Calculated properties

1. lanthanum nickel platinum arsenide La2Ni3PtAs4 (P-4m2, No. 115): r²SCAN Re(ε) at 633 nm 2.1, ε″(633 nm) 15